Calculations on hexagonal Zn$_4$As$_2$Se [P$\bar{6}$m2, no. 187] with DFT (PBEsol) yield a unit cell volume of 163.1 Å³, a number of formula units Z of 1 and a volume per atom of 23.29 Å³.
With DFT (r2SCAN), we obtain for tetragonal IrCuIn$_4$ [P4/mmm, no. 123] a unit cell volume (6 atoms) of 126.8 Å³ and a volume per atom of 21.14 Å³.
With hybrid DFT (HSE06), we obtain for triclinic Sr$_2$Hf$_2$Ta$_2$O$_{11}$ [P$\bar{1}$, no. 2] a unit cell volume of 431.8 Å³ and a number of formula units Z of 2.
Calculations on cubic KPd$_3$Si [Pm$\bar{3}$m, no. 221] with r2SCAN+rVV10 yield a unit cell volume (5 atoms) of 98.55 Å³.
Calculations on LaNdCu2O2S2 [P4mm] with DFT (r2SCAN) yield a unit cell volume (Z = 1) of 132.8 Å³ and a volume per atom of 16.60 Å³.
Calculations on monoclinic Pt$_4$TlAs$_4$P$_2$ [Cc, no. 9] with DFT (r2SCAN) yield a unit cell volume of 824.1 Å³ and a number of atoms in the cell of 44.
With DFT (LDA), we obtain for rhombohedral MgHg$_4$S$_3$Te$_2$ [R3m, no. 160] a unit cell volume (hexagonal axes) of 840.2 Å³ and a number of formula units Z of 3.
Calculations on rhombohedral ZnCN$_2$ [R$\bar{3}$m, no. 166] with r2SCAN+D3(BJ) yield a unit cell volume (hexagonal axes) of 126.0 Å³ and a number of atoms in the cell of 12.